DFT results

Task: estimate the r²SCAN result for Sr₂Zn₂Sb₂O (P6₃/mmc).
Answer: electronic permittivity 9.81, ionic permittivity 7.65, refractive index 3.13, birefringence 0.666, reflectance below the gap 0.266 and electronic polarisability 30.2 Å³ per formula unit

In experiments on Y2Si2O7 (phase not stated), the refractive index is 1.738 (at 589 nm, middle principal value).
Task: estimate the HSE06 result for δ-Y₂Si₂O₇ (Pnma).
Answer: electronic permittivity 3.01, refractive index 1.73, birefringence 0.011, reflectance below the gap 0.072 and electronic polarisability 13.4 Å³ per formula unit

Q: What does HSE06 give for CrVW₂O₈ (Cmmm)?
A: The electronic permittivity is 5.86, the refractive index is 2.42, the birefringence is 0.205, the reflectance below the gap is 0.173 and the electronic polarisability is 19.1 Å³ per formula unit.

Q: What does r²SCAN give for Na₂Mg₂RuH₈ (Pbam)?
A: The electronic permittivity is 3.58, the ionic permittivity is 6.57, the refractive index is 1.89, the birefringence is 0.167, the reflectance below the gap is 0.095 and the electronic polarisability is 15.0 Å³ per formula unit.